Computed values

According to AM05, CdMnSSe (#160) has a magnetic moment of 0.00 μB/formula unit.

At the optB86b-vdW level, Ni₅Sn (#65) shows a magnetic moment of 0.73 μB/formula unit.

At the r2SCAN+rVV10 level, Ca2Sb2S5 (P21/c) shows a magnetic moment of 0.00 μB/formula unit.

According to DFT (LDA), GdLaO₃ (#156) (remark: other calculations of this phase find no net moment) has a magnetic moment of 7.0 μB/formula unit.